Crystal; Space group; Case; Theory; Result
LaAuOSe; Cmme; -; r2SCAN; "electronic permittivity 7.75; ionic permittivity 10.3; refractive index 2.78; birefringence 0.357; reflectance below the gap 0.222; electronic polarisability 13.7 Å³ per formula unit"
Mn2Ga2Se5; -; sheet, two layers, turned 180°, Se over a deeper Se; r²SCAN+rVV10; "density of states within about 0.2 eV of the Fermi level 0.056 states/eV per atom; largest spin moment on one atom 4.525 μB; binding energy of the two layers 0.261 J/m²"
Mg1 Ru1 Sb1; P4/nmm; -; r2SCAN; calculated band gap 0.0 eV
ZrTaO4; P21/c; (11-1) surface, ending in O over ZrTaO2; r2SCAN; outer atoms move out from slab middle (O) -0.09 Å
Br1 H4 I1 Li2 O2; Pmm2; +0.5% uniaxial strain along [001]; LDA; static dielectric constant 11
La2RhGe2; C2/m; -; r2SCAN; "shear modulus 26.5 GPa; Young's modulus 71.3 GPa; Poisson ratio 0.35; density 7.19 g/cm³; hydrostatic bulk modulus 74.9 GPa; universal anisotropy index 0.57"
As2 Ga1 Na3; Ibam; -; r²SCAN+rVV10; mean electron effective mass 0.58 m_e
Mn1 Pt3 Si4 Zr2; P4̄m2; -; r2SCAN; density 9.78 g/cm³